* Ni7Pt5 (space group P2): r2SCAN 3d-projected local density of states at the Fermi level per eV per nickel atom 0.86, 5d-projected local density of states at the Fermi level per eV per platinum atom 0.51
* monoclinic Pd5Si3 (space group C2/c, No. 15): r2SCAN 4d-projected local density of states at the Fermi level per eV per palladium atom 0.17, 3p-projected local density of states at the Fermi level per eV per silicon atom 0.30
* orthorhombic Sn2Ag7Mg2Sb (space group Cmmm, No. 65): r2SCAN 4d-projected local density of states at the Fermi level per eV per silver atom 0.048, 5s-projected local density of states at the Fermi level per eV per tin atom 0.045, 5p-projected local density of states at the Fermi level per eV per tin atom 0.79, 5s-projected local density of states at the Fermi level per eV per antimony atom 0.033, 5p-projected local density of states at the Fermi level per eV per antimony atom 0.53
* hexagonal GaCo3Nb2 (space group P63/mmc, No. 194): r2SCAN 4d-projected local density of states at the Fermi level per eV per niobium atom 0.78, 3d-projected local density of states at the Fermi level per eV per cobalt atom 0.67, 4s-projected local density of states at the Fermi level per eV per gallium atom 0.015, 4p-projected local density of states at the Fermi level per eV per gallium atom 0.29
* tetragonal Ru5Ti4Hf (space group P4/mmm, No. 123): r2SCAN 5d-projected local density of states at the Fermi level per eV per hafnium atom 0.19, 3d-projected local density of states at the Fermi level per eV per titanium atom 0.25, 4d-projected local density of states at the Fermi level per eV per ruthenium atom 0.10
* hexagonal WTiP (space group P-62m, No. 189): r2SCAN 3d-projected local density of states at the Fermi level per eV per titanium atom 0.34, 5d-projected local density of states at the Fermi level per eV per tungsten atom 0.51, 3p-projected local density of states at the Fermi level per eV per phosphorus atom 0.066
* cubic InCu6O8Cl (space group Fm-3m, No. 225): r2SCAN 3d-projected local density of states at the Fermi level per eV per copper atom 0.15, 5s-projected local density of states at the Fermi level per eV per indium atom 0.00, 5p-projected local density of states at the Fermi level per eV per indium atom 0.012, 3p-projected local density of states at the Fermi level per eV per chlorine atom 0.015, 2p-projected local density of states at the Fermi level per eV per oxygen atom 0.14
* monoclinic Zn5Co6Ti (space group P2/m, No. 10): r2SCAN 3d-projected local density of states at the Fermi level per eV per titanium atom 0.60, 3d-projected local density of states at the Fermi level per eV per cobalt atom 0.57, 3d-projected local density of states at the Fermi level per eV per zinc atom 0.014